First-principles data

cubic TaN (100) with a TaAs2 (10-1) overlayer, fit 2; r2SCAN+rVV10; ideal work of separation: 1.56 J m⁻²; minimum atom–atom distance between film and substrate: 2.55 Å; Φ(TaAs2) − Φ(TaN): 1.82 eV
InGaP2 (112) [zincblende (110)] with a ZnGeN2 (010) overlayer; r2SCAN+rVV10; ideal work of separation: 1.51 J m⁻²; minimum atom–atom distance between film and substrate: 1.72 Å; dipole potential step across the interface: 0.12 eV
Pm-3m SrTiO3(110) on R-3m TlSbTe2(01-12); r2SCAN+rVV10; ideal work of separation: 0.454 J m⁻²; minimum atom–atom distance between film and substrate: 2.10 Å; dipole potential step across the interface: -0.479 eV
KCuO2 (010) with a CaZn2As2 (10-11) overlayer, fit 2; r2SCAN+rVV10; ideal work of separation: 0.282 J m⁻²; minimum atom–atom distance between film and substrate: 1.99 Å; dipole potential step across the interface: 2.22 eV
Y2Ti2O7 (100) with a t-ZrO2 (001) overlayer; r2SCAN+rVV10; ideal work of separation: 2.00 J m⁻²; minimum atom–atom distance between film and substrate: 1.97 Å; dipole potential step across the interface: 0.599 eV
P4/mmm MnIr(112) on Pnma GdGaO3(100); r2SCAN+rVV10 (remark: this method failed a lab check: work of separation); ideal work of separation: 2.16 J m⁻²
SrS (100) with a HgIn (11-20) overlayer; r2SCAN+rVV10 (remark: this method failed a lab check: work of separation); ideal work of separation: 0.589 J m⁻²
I-42d CuPN2(100) on Pnma MgB4(100); r2SCAN+rVV10; ideal work of separation: 2.17 J m⁻²; minimum atom–atom distance between film and substrate: 1.85 Å
MgF2 (101) with a MnPt (101) overlayer; r2SCAN+rVV10 (remark: this method failed a lab check: work of separation); ideal work of separation: 1.00 J m⁻²
VN (100) with a ScS (100) overlayer; r2SCAN+rVV10; ideal work of separation: 1.19 J m⁻²; minimum atom–atom distance between film and substrate: 2.16 Å; Φ(ScS) − Φ(VN): -0.966 eV
SrN2O6 (110) with an InSb (110) overlayer; r2SCAN+rVV10; ideal work of separation: 0.295 J m⁻²; minimum atom–atom distance between film and substrate: 2.36 Å; dipole potential step across the interface: 0.0657 eV
Si-terminated CoSi (111) covered by Cu (111); r2SCAN+rVV10; ideal work of separation: 3.20 J m⁻²; work of adhesion (capped at twice the metal surface energy): 3.20 J m⁻²; angle of contact: 43 deg; film–substrate separation: 1.53 Å
CuInS2 (110) with a BaNbO3 (110) overlayer; r2SCAN+rVV10 (remark: this method failed a lab check: work of separation); ideal work of separation: 1.26 J m⁻²
GaAs (110) with a BaTe2 (112) overlayer; r2SCAN+rVV10; ideal work of separation: 0.646 J m⁻²; minimum atom–atom distance between film and substrate: 2.67 Å; dipole potential step across the interface: -0.910 eV
Fm-3m CoSi2(111) on Fdd2 Ba3P4(010); r2SCAN+rVV10 (remark: this method failed a lab check: work of separation); ideal work of separation: 1.13 J m⁻²
Ag2BaGeS4 (100) with an Ag3AsS4 (010) overlayer; r2SCAN+rVV10; ideal work of separation: 0.448 J m⁻²; minimum atom–atom distance between film and substrate: 2.68 Å; dipole potential step across the interface: -0.0397 eV
CdTe (110) with a ZnSnSb2 (110) overlayer; r2SCAN+rVV10; work of separation W_sep: 0.93 J m⁻²; d_min across the interface: 2.67 Å; potential energy step across the interfacial dipole layer: 0.01 eV
Al (111) with a V3Sn (110) overlayer, fit 2; r2SCAN+rVV10; ideal work of separation: 4.52 J m⁻²; minimum atom–atom distance between film and substrate: 2.53 Å; Φ(V3Sn) − Φ(Al): -0.260 eV
In(101) on Zr-ended CaZrO3(010) (orthorhombic perovskite structure); r2SCAN+rVV10 (remark: this method failed a lab check: a work of adhesion's change between two substrates); ideal work of separation: 0.690 J m⁻²; work of adhesion (capped at twice the metal surface energy): 0.693 J m⁻²; angle of contact: 70.1 deg
Ge (111) with a V2GaC (0001) overlayer; r2SCAN+rVV10 (remark: this method failed a lab check: work of separation); ideal work of separation: 3.11 J m⁻²
Cs2ZrCl6 (110) with a Gd2O3 (110) overlayer; r2SCAN+rVV10; ideal work of separation: 0.31 J m⁻²; minimum atom–atom distance between film and substrate: 2.76 Å; dipole potential step across the interface: -0.63 eV
VIr3 (100) with an Ir (100) overlayer, fit 3; r2SCAN+rVV10; ideal work of separation: 8.17 J m⁻²; minimum atom–atom distance between film and substrate: 2.65 Å; Φ(Ir) − Φ(VIr3): 0.445 eV
InSe (0001) (P6_3/mmc) with a ZnSiO3 (100) overlayer; r2SCAN+rVV10; ideal work of separation: 0.48 J m⁻²; minimum atom–atom distance between film and substrate: 2.54 Å; dipole potential step across the interface: 0.86 eV
Ca2Ge (100) with a Cs (110) overlayer; r2SCAN+rVV10 (remark: this method failed a lab check: work of separation); ideal work of separation: 0.350 J m⁻²